First-principles data

| Compound | Space group | Case | Method | Remark | Result |
|---|---|---|---|---|---|
| cubic S₂Ti | - | holes | r2SCAN + spin-orbit coupling | The undoped crystal's own electrons and holes change the coefficient by 10 μV/K or more up to 10¹⁹ per cm³ at 300 K, up to 10²⁰ at 600 K and up to 10²⁰ at 900 K, and the second set's often at heavier doping and lower temperature too. Those values, of which some even have their sign reversed, hang on the gap, and on giving electrons and holes the same relaxation time. r2SCAN usually makes a gap too narrow. HSE06 gives these bands a gap of 0.23 eV | S (300 K, doping 1e+18 cm⁻³) -10 μV/K; S (300 K, doping 1e+19 cm⁻³) 32 μV/K; S (300 K, doping 1e+20 cm⁻³) 99 μV/K; S (300 K, doping 1e+21 cm⁻³) 58 μV/K |
| Bi₃S₆Sb | #11 | electrons | r2SCAN + spin-orbit coupling | The undoped crystal's own electrons and holes change the coefficient by 10 μV/K or more up to 10¹⁸ per cm³ at 900 K, and the second set's often at heavier doping and lower temperature too. Those values hang on the gap, and on giving electrons and holes the same relaxation time. r2SCAN usually makes a gap too narrow. HSE06 gives these bands a gap of 1.19 eV | S (300 K, doping 1e+18 cm⁻³) -455 μV/K; S (300 K, doping 1e+19 cm⁻³) -262 μV/K; S (300 K, doping 1e+20 cm⁻³) -97 μV/K; S (300 K, doping 1e+21 cm⁻³) -32 μV/K |
| Cu2CdSnSe2S2 | Fmm2 | electrons | r2SCAN + spin-orbit coupling | The undoped crystal's own electrons and holes change the coefficient by 10 μV/K or more up to 10¹⁸ per cm³ at 600 K and up to 10¹⁹ at 900 K, and the second set's often at heavier doping and lower temperature too. Those values hang on the gap, and on giving electrons and holes the same relaxation time. r2SCAN usually makes a gap too narrow. HSE06 gives these bands a gap of 0.82 eV | S (300 K, doping 1e+18 cm⁻³) -181 μV/K; S (300 K, doping 1e+19 cm⁻³) -67 μV/K; S (300 K, doping 1e+20 cm⁻³) -27 μV/K |
| Bi₂Te₃ | #164 | holes | r2SCAN + spin-orbit coupling | The undoped crystal's own electrons and holes change the coefficient by 10 μV/K or more up to 10¹⁹ per cm³ at 300 K, up to 10²⁰ at 600 K and up to 10²⁰ at 900 K, and the second set's often at heavier doping and lower temperature too. Those values, of which some even have their sign reversed, hang on the gap, and on giving electrons and holes the same relaxation time. r2SCAN usually makes a gap too narrow. HSE06 gives these bands a gap of 0.11 eV | S (300 K, doping 1e+18 cm⁻³) 9 μV/K; S (300 K, doping 1e+19 cm⁻³) 258 μV/K; S (300 K, doping 1e+20 cm⁻³) 121 μV/K; S (300 K, doping 1e+21 cm⁻³) 57 μV/K |
| CaGa₂O₄ | #40 | holes | HSE06 + spin-orbit coupling | - | S (300 K, doping 1e+18 cm⁻³) 550 μV/K; S (300 K, doping 1e+19 cm⁻³) 353 μV/K; S (300 K, doping 1e+20 cm⁻³) 169 μV/K; S (300 K, doping 1e+21 cm⁻³) 50 μV/K |
| BaSn2S5 | Pccn | electrons | HSE06 + spin-orbit coupling | - | S (300 K, doping 1e+18 cm⁻³) -373 μV/K; S (300 K, doping 1e+19 cm⁻³) -190 μV/K; S (300 K, doping 1e+20 cm⁻³) -63 μV/K; S (300 K, doping 1e+21 cm⁻³) -51 μV/K |
| B₃KO₉Sr₄ | #40 | holes | HSE06 + spin-orbit coupling | The holes are so heavy that they may hop rather than move in bands, which the calculation assumes | S (300 K, doping 1e+18 cm⁻³) 711 μV/K; S (300 K, doping 1e+19 cm⁻³) 512 μV/K; S (300 K, doping 1e+20 cm⁻³) 314 μV/K; S (300 K, doping 1e+21 cm⁻³) 119 μV/K |
| GaAlSb2 | I-42d | electrons | HSE06 + spin-orbit coupling | - | S (300 K, doping 1e+18 cm⁻³) -457 μV/K; S (300 K, doping 1e+19 cm⁻³) -265 μV/K; S (300 K, doping 1e+20 cm⁻³) -121 μV/K; S (300 K, doping 1e+21 cm⁻³) -45 μV/K |
| Zn2(BO3)(OH) | P21 | holes | HSE06 + spin-orbit coupling | - | S (300 K, doping 1e+18 cm⁻³) 733 μV/K; S (300 K, doping 1e+19 cm⁻³) 535 μV/K; S (300 K, doping 1e+20 cm⁻³) 337 μV/K; S (300 K, doping 1e+21 cm⁻³) 142 μV/K |
| AgCuO2 | C2/m | electrons | HSE06 + spin-orbit coupling | - | S (300 K, doping 1e+18 cm⁻³) -668 μV/K; S (300 K, doping 1e+19 cm⁻³) -470 μV/K; S (300 K, doping 1e+20 cm⁻³) -273 μV/K; S (300 K, doping 1e+21 cm⁻³) -91 μV/K |
| KCd(NO2)3 | R3 | electrons | r2SCAN + spin-orbit coupling | The electrons are so heavy that they may hop rather than move in bands, which the calculation assumes | S (300 K, doping 1e+18 cm⁻³) -826 μV/K; S (300 K, doping 1e+19 cm⁻³) -627 μV/K; S (300 K, doping 1e+20 cm⁻³) -428 μV/K; S (300 K, doping 1e+21 cm⁻³) -227 μV/K |
| Sr3WO6 | Cc | electrons | HSE | - | S (300 K, doping 1e+18 cm⁻³) -605 μV/K; S (300 K, doping 1e+19 cm⁻³) -408 μV/K; S (300 K, doping 1e+20 cm⁻³) -220 μV/K; S (300 K, doping 1e+21 cm⁻³) -69 μV/K |